ZnInNO (Pmc21) was studied in DFT (PBEsol), where its unit cell volume (8 atoms) equals 109.2 Å³ and its volume per atom equals 13.65 Å³.
Within DFT-LDA, copper scandium oxide (CuScO2) (R-3m) is found to have a volume of the conventional unit cell (hexagonal axes, 12 atoms) of 121.0 Å³.
Within r²SCAN+SOC, cesium tin(IV) iodide double perovskite is found to have a unit cell volume of 1663 Å³ and a number of atoms in the cell of 36.
intermetallic HfPdCuIn (F-43m) was studied in DFT (r2SCAN), where its cell volume (16 atoms) equals 268.8 Å³ and its volume per atom equals 16.80 Å³.
Within hybrid DFT (HSE06), BaNiSnGe2 (I4mm) is found to have a cell volume (10 atoms) of 219.4 Å³ and a volume per atom of 21.94 Å³.
Within PET-MAD-S 1.6 (machine-learned potential), K2Cd3Ga3 (R3m) is found to have a conventional cell volume (hexagonal axes) of 595.5 Å³ and a number of atoms in the cell of 24.
intermetallic CuAl3 (Cmmm) was studied in WC, where its unit cell volume equals 117.4 Å³ and its number of atoms in the cell equals 8.
CdGePAs (R3m) was studied in rev-vdW-DF2, where its conventional cell volume (hexagonal axes) equals 307.2 Å³ and its number of formula units Z equals 3.
the barium silver nitride BaAgN2 (P4/mmm) was studied in WC, where its unit-cell volume (4 atoms) equals 68.81 Å³ and its volume per atom equals 17.20 Å³.
KLi3H8N4 (I-4) was studied in PET-OMAD-S (machine-learned potential), where its cell volume equals 331.4 Å³ and its number of atoms in the cell equals 32.
Within DFT-LDA, CdGeN2 (R-3m) is found to have a volume of the conventional unit cell (hexagonal axes, 12 atoms) of 128.5 Å³.
the nickel platinum oxide Ni3PtO8 (P-3m1) was studied in r²SCAN+rVV10, where its conventional cell volume equals 121.4 Å³, its number of atoms in the cell equals 12 and its volume per atom equals 10.12 Å³.
intermetallic BaCuZn4 (C2/m) was studied in DFT (r2SCAN), where its unit cell volume (Z = 4) equals 488.6 Å³ and its volume per atom equals 20.36 Å³.
HgCu4S3Se2 (Cm) was studied in DFT-LDA, where its conventional cell volume equals 377.1 Å³ and its number of formula units Z equals 2.
the gadolinium silver silicide GdAgSi (P-62m) was studied in DFT (r2SCAN), where its cell volume V (Z = 3) equals 183.9 Å³.
Li5HF4 (C2/m) was studied in DFT (PBEsol), where its unit cell volume equals 161.0 Å³ and its number of formula units Z equals 2.